Task: estimate the r2SCAN+rVV10 result for NaTlInCl6 (space group P-31c).
Answer: mean Bader basin volume (Na) 9.6 Å³, mean Bader basin volume (Tl) 23.4 Å³, mean Bader basin volume (In) 13.5 Å³ and mean Bader basin volume (Cl) 31.9 Å³

Task: estimate the r2SCAN+rVV10 with HSE06 band edges result for the point defect C_Bi in half-Heusler LaPdBi.
Answer: transition level above valence band (0/-1) 0.01 eV and transition level below conduction band (0/-1) 0.47 eV

Q: What does r2SCAN give for La2Rh3PtGe4 (space group P-4m2)?
A: The absorption of a small sphere in water (400 to 700 nm) is 20 μm²/μm³ and the absorption of a small sphere in water (700 to 1350 nm) is 6.1 μm²/μm³.

Q: What does r2SCAN give for K3B6O10Br (space group R3m) (at 600 K)?
A: The median free path (heat carriers) is 2.2 nm, the median speed (heat carriers) is 2.2 km/s and the median lifetime (heat carriers) is 1.4 ps.